Computed values

Calculations on CsKSb2SSe3 in P1, triclinic with HSE06 yield an average bond length from Cs to its 6 closest atoms of 3.571 Å.